crystal & symmetry & theory & result \\
\hline
Ag3 B1 Y1 & Pm$\bar{3}$m, #221 & LDA & volume of the conventional unit cell (5 atoms) 84.42 Å³ \\
Al1 Co1 Cu1 Hf1 & P$\bar{3}$m1, #164 & r2SCAN & volume of the unit cell (8 atoms) 117.4 Å³ \\
Ga2 O5 Si1 & Cmcm, #63 & MACE-MPA-0 (machine-learned potential) & unit cell volume 329.2 Å³; number of atoms in the cell 32; volume per atom 10.29 Å³ \\
In8 La2 Pd1 & P4/mmm, #123 & r2SCAN & volume of the unit cell (11 atoms) 280.8 Å³ \\
Cs3AuGe4 & Pmmn & r²SCAN+rVV10 & volume of the unit cell (16 atoms) 568.3 Å³ \\
Ga8 Mg1 & I4/mmm, #139 & r2SCAN & volume of the unit cell (18 atoms) 322.4 Å³; volume per atom 17.91 Å³ \\
B2 La1 Ru2 & Fddd, #70 & r2SCAN & conventional cell volume 604.8 Å³; number of formula units Z 8 \\
Cd1 Co2 Ge2 & C2/m, #12 & HSE06 & conventional cell volume 145.4 Å³; number of formula units Z 2; volume per atom 14.54 Å³ \\
Ba4 H6 Li1 Lu3 O6 & Im$\bar{3}$m, #229 & r2SCAN & unit cell volume 617.6 Å³; number of atoms in the cell 40; volume per atom 15.44 Å³ \\
Cs1 F6 Np1 & R$\bar{3}$, #148 & r2SCAN & cell volume (hexagonal axes) 461.0 Å³; number of formula units Z 3 \\
Co1 F6 Na2 & Fm$\bar{3}$m, #225 & r2SCAN & volume of the conventional unit cell 441.7 Å³; number of formula units Z 4 \\
VMo2 & I4/mmm & HISS & unit cell volume 86.47 Å³; number of formula units Z 2 \\
Sr2CaF6 & P-3m1 & LDA & unit cell volume (9 atoms) 128.6 Å³; volume per atom 14.29 Å³ \\
Pt2 Si2 U1 & P4/nmm, #129 & r2SCAN & conventional cell volume 175.2 Å³; number of formula units Z 2 \\
F2 Na1 O2 & P$\bar{1}$, #2 & r²SCAN+rVV10 & unit cell volume (5 atoms) 61.45 Å³ \\
RuGe2 & I4/mmm & r2SCAN & unit cell volume 90.52 Å³; number of formula units Z 2 \\